According to r²SCAN, Na8(O2)(PO4)2 in P-1 has a magnetic moment of 0.00 μB/formula unit.

At the HSE03 level, Co3Pt2Cu2 in C2/m (remark: another spin order may be lower) shows a magnetic moment of 6.81 μB/formula unit.

At the r²SCAN level, Be2ThN2 in P-3m1 shows a magnetic moment of 0.00 μB/formula unit.

At the r²SCAN level, rhombohedral SmSn₄Sb₃Te₂ in #166 (remark: 4f moments left out) shows a magnetic moment of 0.00 μB/formula unit.

According to vdW-DF3-opt2, tetragonal K₂Ag₂Cl in #123 has a magnetic moment of 0.00 μB/formula unit.

According to r²SCAN, tetragonal Eu₃CaMg₂ in #123 (remark: another spin order may be lower) has a magnetic moment of 23.01 μB/formula unit.

According to r²SCAN, orthorhombic La₄MnPdN₄ in #65 (remark: another spin order may be lower) has a magnetic moment of 3.52 μB/formula unit.

At the LDA level, tetragonal Mn₂Au₃ in #139 (remark: other calculations of this phase find no net moment) shows a magnetic moment of 7.77 μB/formula unit.

At the r²SCAN level, tetragonal Ti₂BeGe₂ in #127 shows a magnetic moment of 0.00 μB/formula unit.

At the HSE06 level, AgIn(SO4)2 in C2/m shows a magnetic moment of 0.00 μB/formula unit.

According to r2SCAN+rVV10, monoclinic AgTiF₇ in #13 has a magnetic moment of 0.00 μB/formula unit.

According to HSE06+D3, Sm2InH2 in I4/mmm (remark: 4f moments left out) has a magnetic moment of 0.00 μB/formula unit.

According to PBE, cubic Pt₂Hg in #227 has a magnetic moment of 0.00 μB/formula unit.

At the r²SCAN level, rhombohedral Ba₃Y₄O₉ in #146 shows a magnetic moment of 0.00 μB/formula unit.

According to PBEsol, rhombohedral Sc₃FeSe₆ in #148 (remark: another spin order may be lower) has a magnetic moment of 3.0 μB/formula unit.

At the PBE level, orthorhombic ScSiTe in #63 shows a magnetic moment of 0.00 μB/formula unit.

According to PBEsol, tetragonal Rb₂MoCl₄Br₂ in #139 (remark: another spin order may be lower) has a magnetic moment of 2.00 μB/formula unit.

According to r²SCAN, tetragonal EuPt₂Al₂ in #129 (remark: the magnetic order is undecided) has a magnetic moment of 0.00 μB/formula unit.

According to r²SCAN, orthorhombic ScCo₅ in #65 has a magnetic moment of 7.85 μB/formula unit.

According to r²SCAN, Mo2Ni3P in P63/mmc (remark: the magnetic order is undecided) has a magnetic moment of 1.24 μB/formula unit.

According to r²SCAN, monoclinic Li₃Zn(CO₃)(PO₄) in #4 has a magnetic moment of 0.00 μB/formula unit.

According to r²SCAN, tetragonal NiCo₆Ag in #123 (remark: another spin order may be lower) has a magnetic moment of 12.18 μB/formula unit.

According to r2SCAN+D3, zircon-type YbVO₄ has a magnetic moment of 1.00 μB/formula unit.

At the r2SCAN+rVV10 level, PdThTe in P4/nmm shows a magnetic moment of 0.00 μB/formula unit.

According to r²SCAN, orthorhombic CaPbSb₂O₇ in #74 has a magnetic moment of 0.00 μB/formula unit.

According to r²SCAN, orthorhombic ScNb₃C₄ in #65 has a magnetic moment of 0.00 μB/formula unit.

According to r2SCAN0, monoclinic ThZrO₄ in #13 has a magnetic moment of 0.00 μB/formula unit.

According to PBEsol, tetragonal VWN₂ in #123 (remark: another spin order may be lower) has a magnetic moment of 0.87 μB/formula unit.

According to PBEsol, hexagonal Hf₂VC in #194 (remark: another spin order may be lower) has a magnetic moment of 0.98 μB/formula unit.

According to r2SCAN+SOC, Ba2SrFeO6 in I4/m (remark: another spin order may be lower) has a magnetic moment of 4.00 μB/formula unit.

According to r²SCAN, monoclinic BiAuO₂ in #15 has a magnetic moment of 0.00 μB/formula unit.

According to r2SCAN+rVV10, hexagonal Rb₂CrF₆ in #186 (remark: the magnetic order is undecided) has a magnetic moment of 2.00 μB/formula unit.